Simulation summary

formula; space group; system; functional; remark; result; experimental value
Cu3TaTeS3; R3m; -; r2SCAN+rVV10; -; bulk modulus B0 46 GPa; -
Ti15PdMg16O48; R3; -; G0W0 with spin-orbit coupling; -; calculated band gap 3.8 eV; -
CsGeAsCl6; P312; -; r2SCAN+rVV10; -; energy spacing of the two uppermost valence bands 0.40 eV; -
SnTa6Ti; Amm2; -; r²SCAN; -; "plasma frequency ωp 4.12 eV; rms electron group velocity at EF 3.48 ×10⁵ m/s; product of resistivity and mean free path 11.3 ×10⁻¹⁶ Ω m²; min. plasma freq. 3.43 eV; maximum plasma frequency 5.17 eV; product of resistivity and electron mean free path along the most favourable axis 7.28 ×10⁻¹⁶ Ω m²"; -
Sb8Se3S9; P-1; F substituting for Se (FSe), crystallographic site 2i, (x, y, z) = (0.27, 0.3, 0.29); r2SCAN+rVV10 with HSE06 band edges; -; "(+/-) CTL above the VBM 1.27 eV; (+/-) CTL below the CBM 0.41 eV"; -
Co3Ga2Ge; Cmmm; no spin; GGA-PBEsol; -; "a-axis lattice constant 4.072 Å; b lattice parameter 12.31 Å; c 2.769 Å; calculated density 9.301 g/cm³; mean distance to the closest neighbouring atom 2.423 Å"; -
HfCuSi; Pnma; (210) surface, ending in Si over Hf; r²SCAN; -; surface energy per unit area 1.8 J/m²; -
TiHfO4; P-1; N substituting for O (NO), crystallographic site 2i, (x, y, z) = (0.22, 0.08, 0.88); HSE; further charges may be stable; PL band width W(300 K) for electron capture by the 0 state 0.72 eV; -
NiCa4O6; R-3c; F substituting for O (FO), reservoirs: phases into which the host would decompose; r2SCAN with HSE06 band edges; further charges may be stable; defect formation energy E^f for a mid-gap Fermi level 0.71 eV; -
CrScCa2O6; P2_1/c; -; r2SCAN+U; -; chromium site moment 0.97 Bohr magnetons; -
Hf3CaBa4O12; Im-3m; -; r²SCAN; -; "magnetic transition temperature from mean-field theory (MFT) 244 K; Curie–Weiss temperature 222 K; magnon bandwidth 855 meV"; -
antifluorite PbMg2; -; -; HSEsol; -; TD 271 K; Debye temperature 244 K
PdPtSb; P4/nmm; -; r²SCAN; -; "CIE L* 77; a* (CIELAB colour) 2; CIELAB yellow-blue coordinate b* 9; CIELAB chroma C* 10"; -
MoVF6; R-3; +2.25% [11-20] uniaxial strain; HISS; -; "largest atomic spin magnetic moment 2.038 Bohr magnetons; strain energy per atom 0.714 meV/atom; σ (uniaxial, tension positive) 0.730 GPa"; -
AlMnMg; Imma; -; r²SCAN; -; atomic volume 17 Å³/atom; -
ZnAg2F8; P4/mcc; -; r2SCAN shifted to the HSE06 gap; -; "refractive index at 589 nm (E ⊥ c) 1.84; real part of the refractive index for E ∥ c at 589 nm 2.06"; -
Pd3ZrGe4; Pm; -; r²SCAN; -; N(E) within ~0.2 eV of EF 0.513 states/eV per atom; -
CdTl2I2Cl2; I4/mmm; -; r2SCAN+rVV10; -; "I 5p-band center vs. VBM (occupied states) -0.77 eV; 3p orbital population per Cl atom (occupied states) 5.6; Cl 3p-band center vs. VBM (occupied states) -2.43 eV"; -
a-SbTeSe (atomic ratio Sb:Te:Se = 16:76:8); -; -; r2SCAN+rVV10; "a learned potential made the glass; its conductivities tend to be high"; "300 K min. thermal conductivity (Cahill-Pohl) 0.23 W/(m·K); Cahill minimum lattice thermal conductivity κ_min at high temperature 0.23 W/(m·K); longitudinal wave velocity 2.21 km s⁻¹; transverse elastic wave velocity 1.15 km s⁻¹"; -
Nb3B2; P4/mbm; +2% [110] uniaxial strain; PBEsol+DMFT; -; "largest screened d-shell local moment in the paramagnetic phase 0.090 Bohr magnetons; largest instantaneous d-electron local moment 1.693 Bohr magnetons; quasiparticle mass enhancement 1/Z 1.070"; -
V2ZrCaO8; I-4m2; -; r2SCAN+rVV10; -; "flatness of the Wulff construction 1; Wulff area fraction of the main facet family 73 %; Wulff-averaged surface energy 0.91 J/m²; formation energy ΔEf for a 5 nm crystallite -3.001 eV atom⁻¹; Wulff crystal sphericity 0.82"; -
RbLi2B3H12; P6_222; -; r²SCAN; -; "4p orbital population per Rb atom (occupied states) 6.0; Rb 4p-band center vs. VBM (occupied states) -8.32 eV; 2p orbital population per B atom (occupied states) 2.9; B 2p-band center vs. VBM (occupied states) -0.93 eV; 1s orbital population per H atom (occupied states) 1.0; H 1s-band center vs. VBM (occupied states) -2.15 eV"; -
In5PdIr4; P4/mmm; 193Ir Mössbauer parameters; r²SCAN; -; average isomer shift relative to Ir metal -1.36 mm/s; -
C2H8N2S2Zn2; Pbca; -; HSE; -; "calculated Eg^dir 4.50 eV; calculated SOC-corrected band gap 4.49 eV"; -
Ga3Ni3RuTi; Amm2; -; MACE-MPA-0 (machine-learned potential); without LO-TO splitting; top zone-centre optical mode 253 1/cm; -
CrFeCuO4; P4_122; -; r2SCAN+U; -; "3d orbital population per Cu atom (occupied states) 9.2; Cu 3d-band center vs. VBM (occupied states) -3.67 eV; 3d orbital population per Fe atom (occupied states) 5.7; Fe 3d-band center vs. VBM (occupied states) -5.76 eV; 3d orbital population per Cr atom (occupied states) 4.1; Cr 3d-band center vs. VBM (occupied states) -2.21 eV"; -
Fm-3m TiN(100) on Fm-3m Li2Se(111); -; -; r2SCAN+rVV10 with HSE06 band edges; this method failed a lab check: a barrier's change between two metals on one substrate; "barrier height ΦBn 1.25 eV; barrier height ΦBp 2.43 eV"; -
SnAu2BaSe3S; P1; -; r2SCAN+rVV10; -; "⟨q_Bader⟩(Ba) 1.54 e; ⟨q_Bader⟩(Au) -0.02 e; ⟨q_Bader⟩(Sn) 1.33 e; ⟨q_Bader⟩(Se) -0.67 e; ⟨q_Bader⟩(S) -0.81 e"; -
SnRuZr; P-62m; -; r²SCAN; -; formation energy -0.6 eV atom⁻¹; -
TiZr3Ba4O12 (110); I4mm; terminated by half a layer of O, with Ba2ZrTiO2 beneath, from the bulk band edges; r²SCAN; -; E_vac − E_CBM 3.0 eV; -
NaPuMoO8S; I-4; -; HSE; -; calculated Eg^dir 2.79 eV; -
Hg4PbSe2Te3; I-4m2; -; GGA-PBEsol; without LO-TO splitting; top zone-centre optical mode 150 1/cm; -